- Bi2OS2 (P4/nmm, No. 129): r²SCAN with spin-orbit coupling signed inversion gap at the r2SCAN level (positive if normal, negative if inverted) 2.36 eV